Computed values

C1 Se3 Te3 Y8 [R-3m]
functional: r2SCAN+rVV10
states at Fermi level with spin-orbit coupling: 0.51 per eV per atom

As4 Ba2 Mg2 U1 [C2/m]
functional: r2SCAN+rVV10
states at Fermi level with spin-orbit coupling: 0.24 per eV per atom